compound	space group	case	theory	result
Li$_3$S$_3$Sc$_2$Te$_3$Y	P31m	biaxial ε$_∥$ = +1.6%, (10$\bar{1}$0) plane	HISS	calculated E$_{gap}$ 2.29 eV
MoN$_4$Ti$_3$	Pm$\bar{3}$m	-	DFT-r2SCAN	interband contribution to ε$_2$ at 0.5 eV 71; interband contribution to ε$_2$ at 0.75 eV 34; interband contribution to ε$_2$ at 1 eV 23; interband contribution to ε$_2$ at 1.25 eV 18; interband contribution to ε$_2$ at 1.5 eV 9.8; interband contribution to ε$_2$ at 2 eV 5.2